Simulation summary

Task: estimate the r²SCAN+rVV10 result for Cu3NbTe2Se2 [#35].
Answer: unit-cell volume (16 atoms) 382.6 Å³

Task: estimate the r²SCAN+U result for Ag2FeF6 [P42/m].
Answer: unit-cell volume (18 atoms) 265.1 Å³

Q: What does PBE+D3 give for rock-salt RbCl [#225]?
A: The unit-cell volume is 301.9 Å³ and the number of atoms in the cell is 8.

Q: What does BEEF-vdW give for chalcopyrite CuGaS2?
A: The unit-cell volume is 312.6 Å³, the number of formula units Z is 4 and the volume per atom is 19.54 Å³.

Task: estimate the r²SCAN result for VFe6Ge [#123].
Answer: unit-cell volume (8 atoms) 94.48 Å³

Q: What does r²SCAN give for In3AlN2As2 [#160]?
A: The unit-cell volume (hexagonal axes) is 484.7 Å³ and the number of formula units Z is 3.

Task: estimate the LDA result for Cd4SSe3 [Pm].
Answer: unit-cell volume (8 atoms) 211.8 Å³

Q: What does r²SCAN+rVV10 give for TiSnF8 [#7]?
A: The unit-cell volume (Z = 2) is 256.4 Å³.

Q: What does GGA-PBEsol give for W3Cu2Al4 [C2/m]?
A: The unit-cell volume is 255.2 Å³, the number of atoms in the cell is 18 and the volume per atom is 14.18 Å³.

Q: What does MACE-MPA-0 (machine-learned potential) give for MgHgSn2As4 [#82]?
A: The unit-cell volume is 464.9 Å³, the number of formula units Z is 2 and the volume per atom is 29.06 Å³.

Q: What does r²SCAN give for Tl2SnSeTe [#11]?
A: The unit-cell volume is 346.8 Å³ and the number of formula units Z is 2.

Task: estimate the r²SCAN result for Hf2Au [#139].
Answer: unit-cell volume (6 atoms) 121.8 Å³